Calculations on the neutral Zr vacancy (V(Zr)) (site 1 of 2) in chromium titanium zirconium nitride Cr2TiZr2N5 (space group #160) (40-atom supercell, referenced to the pure elements) with MACE-MPA-0 (machine-learned potential) (remark: not the ground state) yield a defect formation energy of 2.7 eV. With DFT (r2SCAN), we obtain for the neutral N vacancy (V(N)) in yttrium scandium nitride YScN2 (space group #227) (nitrogen-rich environment) a defect formation energy of 2.6 eV. Calculations on a neutral Sn-on-Pd antisite in PdSnS (space group Pca21) (24-atom cell, from the pure elements) with hybrid DFT (HSE06) (remark: doubtful: it includes the strain energy of another functional's geometry) yield a defect formation energy of 2.2 eV. With DFT (r2SCAN), we obtain for the neutral Si vacancy (V(Si)) in platinum gallium silicide Pt2GaSi (space group #11) (32-atom supercell, referenced to the pure elements) a defect formation energy of 2.4 eV. With DFT (r2SCAN), we obtain for the neutral Ga vacancy (V(Ga)) in calcium gallium germanide Ca5GaGe2 (space group #140) (32-atom supercell, referenced to the pure elements) a defect formation energy of 1.2 eV. With DFT-PBEsol, we obtain for a neutral P-on-Ag antisite in RbKAgP (space group Amm2) (32-atom cell, from the pure elements) a defect formation energy of 0.7 eV. Calculations on the neutral Ga vacancy (V(Ga)) in MAX-phase Ti2GaN (gallium-rich environment) with DFT (r2SCAN) yield a defect formation energy of 2.8 eV. Calculations on the neutral S vacancy (V(S)) (next to 1 Ca and 5 Pb) in calcium lead sulfide CaPb4S5 (space group #87) (30-atom supercell, referenced to the pure elements) with r²SCAN+rVV10 yield a defect formation energy of 3.0 eV.